Computed values

Q: What does SOGGA give for intermetallic FePt2Hg (P4/mmm, No. 123)?
A: The lowest optical phonon at the zone centre (negative if imaginary) is 66.29 cm⁻¹.